1. La₂YTaO₇ (space group Cmcm, orthorhombic): r²SCAN hole effective mass along the a axis 1.4 mₑ, hole effective mass along the b axis 3.7 mₑ, effective hole mass along the crystallographic c axis 6.9 mₑ
2. Ti₂Ni₂RhIrGa₂ (space group P4̄m2, tetragonal): r²SCAN Vzz(Ga) 0.28 ×10²¹ V/m², unsigned quadrupole coupling constant (QCC) of Ga 1.14 MHz, highest NQR transition frequency for Ga 0.571 MHz
3. K₃Nd₂TmSe₆ (space group C2/m, monoclinic): r2SCAN+rVV10 nearest-neighbour Tm–Se distance 2.85 Å, nearest-neighbour Nd–Se distance 2.96 Å, nearest-neighbour K–Se distance 3.26 Å
4. FePb₄ (space group P4/mcc, tetragonal), same cell size and shape as FeSn₄: PET-OMat-S (machine-learned potential) (remark: doubtful: it relaxed to a cell whose proportions differ from the given one's by over 8%) arithmetic mean of the Voigt and Reuss shear moduli 26.20 GPa, aggregate Young's modulus Y (VRH) 70.65 GPa, c11 105.1 GPa, c12 52.55 GPa, c13 64.14 GPa, c33 137.3 GPa
5. Ga2GeO5 (space group Pnnm): r²SCAN mean atomic volume 12.3 Å³ per atom
6. OsO₂(110) with an Au(001) overlayer: r2SCAN+rVV10 ideal work of separation (W_sep) 1.48 J m-2, work of adhesion (limited to the metal's work of cohesion) 1.48 J m-2, angle of contact 86 degrees, film–substrate separation 1.66 Å
7. Fe₂V₃P₆O₂₄Te (space group P1, triclinic): HSE06 theoretical minimum direct band gap 1.81 eV, theoretical band-gap energy (incl. SOC) 1.80 eV
8. ZnMnIn₄S₈ (space group Cm, monoclinic), at T = 600 K: r2SCAN+rVV10 lattice thermal conductivity along the a axis 0.85 W m-1 K-1, lattice thermal conductivity along the b axis 3.1 W m-1 K-1, κL along c 3.0 W m-1 K-1
9. Li4Zn(NH2)6 (space group C2221): r²SCAN Vzz(Zn) -1.70 ×10²¹ V/m², asymmetry parameter η of the Zn EFG tensor 0.17, unsigned quadrupole coupling constant (QCC) of Zn 5.02 MHz, highest NQR transition frequency for Zn 1.50 MHz
10. HfPtCuIn (space group P4/nmm, tetragonal): PET-OMat-S (machine-learned potential) mean atomic volume 18.2 Å³ per atom
11. Ag₂InAlTe₄ (space group I4̄, tetragonal): HSE06 with spin–orbit coupling intrinsic Seebeck coefficient at 900 K with DOS scattering -734 μV K⁻¹
12. CePtAl₅ (space group P4/mmm, tetragonal): r²SCAN N(EF) with SOC 0.46 per eV per atom
13. HfTi₆Sn (space group Amm2, orthorhombic): r²SCAN avg. Bader vol. (Hf) 22.6 Å^3, avg. Bader vol. (Ti) 15.9 Å^3, avg. Bader vol. (Sn) 29.8 Å^3
14. Rb₂Mn₃S₄ (space group Ibam, orthorhombic): r2SCAN+rVV10 hole effective mass along the a axis 1.6 mₑ, hole effective mass along the b axis 7.6 mₑ
15. BaCoP (space group Cmce, orthorhombic): r²SCAN elastic shear modulus 34.9 GPa, elastic modulus 89.2 GPa, transverse contraction ratio 0.28, density 5.59 g cm⁻³, bulk modulus −V(∂P/∂V) 63.7 GPa, elastic anisotropy index Aᵁ 2.6
16. Sr₂Pd₄In₃Sb (space group P4̄m2, tetragonal): r²SCAN Vzz(Sr) -0.85 ×10²¹ V/m², asymmetry parameter η of the Sr EFG tensor 0.55, unsigned quadrupole coupling constant (QCC) of Sr 6.30 MHz, highest NQR transition frequency for Sr 1.02 MHz, Vzz(Sb) -13.4 ×10²¹ V/m², asymmetry parameter η of the Sb EFG tensor 0.00